First-principles data

We ran a thermal average over PBEsol's bands (fitted to HSE06's, with spin-orbit coupling) on ZnIn₂SnO₆ (R3, no. 146) and found that its HSE06 hole conductivity mass m*_cond is 3.585 m_0.